Simulation summary

| Crystal | Symmetry | Method | Unit cell volume (hexagonal axes, 30 atoms) [Å³] |
|---|---|---|---|
| RbGeCl3 (rubidium germanium trichloride) | R3c | r²SCAN+rVV10 | 887.1 |